HSE06 run on SrLa4ON4 (I4/m) finished: electronic permittivity = 7.00, refractive index = 2.65, birefringence = 0.108, reflectance below the gap = 0.204, electronic polarisability = 29.4 Å³ per formula unit
vdW-DF2 run on Hg₃ZnS₂Te₂ (R3m, rhombohedral), on the lattice of CdHg3S2Te2 (remark: without LO-TO splitting) finished: highest zone-center phonon frequency = 212 cm⁻¹
r²SCAN+U+rVV10 and HSE06 run on Ni(OH)2 (P-3m1) finished: electronic permittivity = 3.16, ionic permittivity = 2.75, refractive index = 1.78, birefringence = 0.044, reflectance below the gap = 0.079, electronic polarisability = 3.78 Å³ per formula unit [lab value: refractive index = 1.759 (theophrastite, at 589 nm, in the basal plane, approximate)]
HSE06 run on CrLi₄GeO₆ (C2, monoclinic) finished: computed least direct gap = 2.46 eV
r2SCAN run on La2Pt3InGe4 (P-4m2) finished: Poisson ratio = 0.35, density = 10.4 g/cm³, hydrostatic bulk modulus = 117 GPa
HSE06 run on CoRhPd (Cmcm) finished: computed band gap = 0.0 eV
r²SCAN + SOC run on Cu₃RbS₂ (C2/m, monoclinic) finished: valence spin splitting = 0.00 meV, valence spin splitting coefficient α = 0.00 eV Å, conduction spin splitting = 0.00 meV, conduction spin splitting coefficient α = 0.00 eV Å
HSE06 run on AlIn₃Zn₄P₄Te₄ (R3m, rhombohedral), carriers: both finished: complexity factor of the holes in HSE06 = 1.2, assured complexity factor of the holes in HSE06 = 1.2, least vertical distance from the holes' band to the next, near its edge, in HSE06 = 0.13 eV, mean mass of the heavier carrier in HSE06 = 0.35 mₑ
r2SCAN run on Bi₂TeO₆ (P2₁/c, monoclinic), at 600 K finished: lattice thermal conductivity (a) = 2.5 W/(m K), lattice thermal conductivity (b) = 1.0 W/(m K), lattice thermal conductivity (c) = 1.4 W/(m K)
r²SCAN+rVV10 run on PaCdKCl₆ (P3̄1c, trigonal) finished: electrons per atom (filled shells, K 3p) = 6.0, band centre from the valence band top (filled shells, K 3p) = -14.49 eV, electrons per atom (filled shells, Cd 4d) = 10, band centre from the valence band top (filled shells, Cd 4d) = -9.14 eV, electrons per atom (filled shells, Pa 6d) = 2.0, electrons per atom (filled shells, Pa 5f) = 1.9
r²SCAN + SOC run on ZrInCuS₃ (Cmcm, orthorhombic) (remark: The undoped crystal's own electrons and holes change the coefficient by 10 μV/K or more up to 10¹⁸ per cm³ at 600 K and up to 10¹⁹ at 900 K, and the second set's often at heavier doping and lower temperature too. Those values hang on the gap, and on giving electrons and holes the same relaxation time. r2SCAN usually makes a gap too narrow. HSE06 gives these bands a gap of 1.14 eV) finished: undoped Seebeck coefficient (a, 600 K) = -489 μV/K, undoped Seebeck coefficient (a, 900 K) = -338 μV/K, undoped Seebeck coefficient (b, 600 K) = 626 μV/K, undoped Seebeck coefficient (b, 900 K) = 436 μV/K, undoped Seebeck coefficient (c, 600 K) = 533 μV/K, undoped Seebeck coefficient (c, 900 K) = 411 μV/K
r²SCAN+rVV10 with HSE06 band edges run on film of Cmcm Sr₃Sn₂O₇(100) on I4₁/amd BaCu₂O₂(001) finished: valence offset (film less substrate) = -1.93 eV, conduction offset (film less substrate) = -0.38 eV
r²SCAN+rVV10 run on LiK₂CsCl₄ (Cmcm, orthorhombic) finished: quadrupole coupling size (K) = 0.612 MHz, highest NQR line (K) = 0.335 MHz, field gradient Vzz (Li) = -0.038 ×10²¹ V/m², field gradient's asymmetry (Li) = 0.68, quadrupole coupling size (Li) = 0.037 MHz, highest NQR line (Li) = 0.020 MHz
r2SCAN run on Sn₇La₃ (Cmmm, orthorhombic), (010) surface plane, Sn termination above La finished: surface energy = 0.8 J/m²
r²SCAN+rVV10 with HSE06 band edges run on P2₁3 cobalt monosilicide (110)/C2/m Ga₄GeO₈(001) (remark: this method failed a lab check: a barrier's change between two metals on one substrate) finished: electron barrier = 0.665 eV, hole barrier = 3.58 eV
HSE06 + SOC run on Cd₂HgTe₃ (Cmc2₁, orthorhombic) finished: undoped conductivity over relaxation time (600 K) = 0.0017 ×10¹⁸ per Ω m s, undoped conductivity over relaxation time (900 K) = 0.037 ×10¹⁸ per Ω m s
r2SCAN run on Sn₄Ca₄Ba₃ (Immm, orthorhombic) finished: bulk modulus = 31 GPa
RPA@r²SCAN run on AlPt₂Mg (I4/mmm, tetragonal) finished: formation energy = -1.0 eV per atom
HSE06 run on chalcopyrite In₀.₅Ga₀.₅Sb, (101) surface plane, half a layer of Sb termination above In, from the bulk band edges finished: surface ionization energy = 4.6 eV
HSE06 run on CdGa2SnO6 (C2/c), (001) surface, 5.5 Å film finished: surface ionization energy = 7.1 eV
r²SCAN+D3(BJ) run on SnHgSe2 (R3m), sheet, 3 layers finished: cleavage energy = 0.4 J/m²
r2SCAN run on CuPtPS2 (Cmc21), at 600 K finished: median free path (heat carriers) = 60 nm, median speed (heat carriers) = 2.7 km/s, median lifetime (heat carriers) = 19 ps
r²SCAN+rVV10 run on KNbI6 (F-43m) finished: mean Bader basin volume (K) = 25.5 Å³, mean Bader basin volume (Nb) = 14.1 Å³, mean Bader basin volume (I) = 48.8 Å³
r²SCAN+D3(BJ)+SOC run on Sc2InN3 (Pmmn), (001) surface, 9.6 Å film finished: surface energy = 2.3 J/m²